First-principles data

Task: estimate the PET-OMAD-S (machine-learned potential) result for tetragonal KInSe<sub>2</sub> (I4/mcm).
Answer: entropy at 298.15 K 172.68 J/(mol K)

Task: estimate the PET-OMAD-S (machine-learned potential) result for CuPt-type In<sub>0.5</sub>Ga<sub>0.5</sub>P.
Answer: entropy at 298.15 K 59.86 J/(mol K)

Task: estimate the PBEsol result for trigonal BaAlGeH (P3m1).
Answer: entropy at 298.15 K 108.32 J/(mol K)

Q: What does PET-OMAD-S (machine-learned potential) give for theta-Al<sub>2</sub>Cu (I4/mcm) (P = 6 GPa)?
A: The entropy at 298.15 K is 80.67 J/(mol K).

Task: estimate the PET-OMAD-S (machine-learned potential) result for trigonal CaGaGeH (P3m1).
Answer: entropy at 298.15 K 110.88 J/(mol K)

Q: What does PBEsol give for NiAs-type TiAs (P63/mmc)?
A: The entropy at 298.15 K is 57.90 J/(mol K).

Q: What does PBEsol give for trigonal BaMg<sub>2</sub>P<sub>2</sub> (P-3m1)?
A: The entropy at 298.15 K is 145.65 J/(mol K).

Q: What does PBEsol give for trigonal CaMg<sub>2</sub>Sb<sub>2</sub> (P-3m1)?
A: The entropy at 298.15 K is 179.40 J/(mol K).